Simulation summary

NbCrP (space group Pnma) | r²SCAN | volume of the conventional unit cell (12 atoms): 163.7 Å³
TiSnS4 (space group P-3m1) | MACE-MPA-0+D3(BJ) (machine-learned potential) | unit cell volume: 121.9 Å³ | number of atoms in the cell: 6 | volume per atom: 20.32 Å³
CuGe<sub>2</sub>As<sub>3</sub> (space group Imm2) | HSE06 | conventional cell volume (12 atoms): 265.4 Å³
BiCdS2Br (space group C2/m) | r²SCAN | unit-cell volume (20 atoms): 508.6 Å³
sodium tantalum oxide (NaTaO<sub>3</sub>) (space group R-3c) | r²SCAN | unit cell volume (hexagonal axes, Z = 6): 354.3 Å³
W2STe3 (space group P-3m1) | rVV10 | cell volume V: 293.1 Å³ | number of atoms in the cell: 12
Ge<sub>2</sub>N<sub>2</sub>O (space group Cmc2<sub>1</sub>) | LDA | unit cell volume (20 atoms): 270.6 Å³ | volume per atom: 13.53 Å³
Ti<sub>5</sub>Os (space group C2/m) | r²SCAN | unit cell volume: 194.4 Å³ | number of atoms in the cell: 12
TlBiFeO<sub>3</sub>Br (space group P4/nmm) | r2SCAN+U+rVV10 | volume of the conventional unit cell: 250.3 Å³ | number of formula units Z: 2
magnesium phosphide (Mg<sub>3</sub>P<sub>2</sub>) (space group Pn-3m) | r²SCAN | volume of the unit cell (10 atoms): 214.0 Å³ | volume per atom: 21.40 Å³
SnGeTe<sub>2</sub> (space group P6<sub>3</sub>mc) | r2SCAN+rVV10 | unit-cell volume: 243.8 Å³ | number of formula units Z: 2
FrICl₂ (space group R3̄m) | SG4 | cell volume (hexagonal axes): 438.4 Å³ | number of atoms in the cell: 12
AgAuPb<sub>4</sub> (space group I422) | PBEsol | cell volume V (12 atoms): 304.8 Å³
ScInO<sub>3</sub> (space group R3c) | HSE06 | unit cell volume (hexagonal axes, Z = 6): 365.1 Å³
1T-TiSeS (space group P3m1) | r2SCAN+rVV10 | conventional cell volume (3 atoms): 62.07 Å³ | volume per atom: 20.69 Å³
Cd<sub>4</sub>Mg<sub>2</sub>SeS<sub>5</sub> (space group P3m1) | MACE-MPA-0+D3(BJ) (machine-learned potential) | conventional cell volume: 298.2 Å³ | number of atoms in the cell: 12
HgSnZn2Te4 (space group C2/m) | r²SCAN | unit cell volume: 426.7 Å³ | number of atoms in the cell: 16
yttria (Y<sub>2</sub>O<sub>3</sub>) (space group P-42<sub>1</sub>c) | PBEsol | unit cell volume (Z = 4): 350.9 Å³
YPd<sub>2</sub>Al (space group P6<sub>3</sub>/mmc) | PET-OMAD-S (machine-learned potential) | volume of the conventional unit cell: 146.0 Å³ | number of atoms in the cell: 8
Zn<sub>2</sub>PI (space group I-42d) | r²SCAN | conventional cell volume (Z = 4): 410.9 Å³
Lu<sub>2</sub>NiSiS<sub>6</sub> (space group P4/mmm) | r²SCAN | unit cell volume (10 atoms): 182.1 Å³
Ti2W2Co2CuPt (space group Fmmm) | HSE06 | cell volume V (Z = 4): 434.6 Å³
CClN (space group I4mm) | rVV10 | cell volume V: 135.0 Å³ | number of formula units Z: 2 | volume per atom: 22.49 Å³
BeZnSi<sub>2</sub>As<sub>4</sub> (space group P1) | PBEsol | unit cell volume: 482.3 Å³ | number of atoms in the cell: 24